DFT results

Ba₃Al₂Si₂ (barium aluminum silicide) in Immm, (001)-oriented surface; DFT (r2SCAN) (remark: on (001), next to Ba and Si); kinetic barrier to dissociative adsorption of N₂ gas with the r2SCAN meta-GGA 0.60 eV